1. CeFe2TiO6 (P2_1/c): r2SCAN+U volume per atom 12 Å³/atom
2. Li$_{4}$P$_{2}$O$_{7}$ (P$\bar{1}$): r²SCAN Li-projected ⟨ω$_{ph}$⟩ 418 cm^-1, P-projected ⟨ω$_{ph}$⟩ 640 cm^-1, O-projected ⟨ω$_{ph}$⟩ 517 cm^-1
3. Ni$_{5}$GaAl$_{2}$ (Cmmm): r²SCAN Drude plasma frequency 3.99 eV, rms band velocity at the Fermi level 3.80 ×10⁵ m/s, product of electrical resistivity ρ and carrier mean free path λ 13.0 ×10⁻¹⁶ Ω m², lowest free-carrier plasma energy 3.63 eV, largest intraband plasma frequency 4.41 eV, ρλ product along the best axis 10.9 ×10⁻¹⁶ Ω m²
4. tetragonal InGaAs$_{2}$(100) [zincblende (110)] grown on cubic pyrochlore calcium pyroniobate (110): r2SCAN+rVV10 with HSE06 band edges E$_{v}$(film) - E$_{v}$(substrate) 2.36 eV, E$_{c}$(film) - E$_{c}$(substrate) 0.00 eV
5. Fe3PtC (Pm-3m): r²SCAN formation enthalpy 0.0 eV/atom
6. In$_{4}$GaSn$_{4}$ (P2/m): r²SCAN minimum gallium–tin bond distance d$_{min}$ 2.94 Å, minimum indium–tin bond distance d$_{min}$ 2.98 Å
7. HfTi5Ru4 (P4/mmm): r²SCAN stiffness coefficient c$_{11}$ 382 GPa, stiffness coefficient c$_{12}$ 97.2 GPa, stiffness coefficient c$_{13}$ 106 GPa, stiffness coefficient c$_{33}$ 303 GPa, stiffness coefficient c$_{44}$ 86.2 GPa, stiffness coefficient c$_{66}$ 76.7 GPa
8. Sc5Co4Ru (P4/mmm): r²SCAN imaginary part of the dielectric constant due to interband transitions at 3 eV 15, imaginary part of the dielectric constant due to interband transitions at 5 eV 12
9. K$_{2}$Mg$_{2}$Nb$_{4}$O$_{13}$ (C2/m): HSE06 theoretical band gap E$_{g}$ 4.5 eV
10. a-Ge$_{0.39}$Se$_{0.38}$As$_{0.23}$: r2SCAN+rVV10 (remark: a learned potential made the glass) density 4.708 g/cm³, Young's modulus E 29.8 GPa, mean coordination 3.02, mean bond length 2.460 Å, formation energy E$_{f}$ -0.0630 eV/atom
11. monoclinic Ga$_{2}$O$_{3}$, (20$\bar{1}$) slab, terminated by a half layer of Ga, with 2 O beneath: r²SCAN out-of-plane displacement of outer gallium atoms (positive away from the slab centre) -1.26 Å
12. MgMnO$_{2}$ (Fd$\bar{3}$m): r2SCAN+U volume per atom 10 Å³/atom